Rh4SbAs3Se4 (R3) / optB86b-vdW (remark: doubtful: it includes the strain energy of another functional's geometry) / RhSbSe–RhAsSe mixing energy (P213 endmembers as reference) 18.02 meV/atom